Simulation summary

When FeMn$_{3}$Ti$_{4}$ (#123) is calculated with r2SCAN meta-GGA, the Ti–Fe nearest-neighbor distance is 2.58 Å and the Ti–Mn nearest-neighbor distance is 2.59 Å.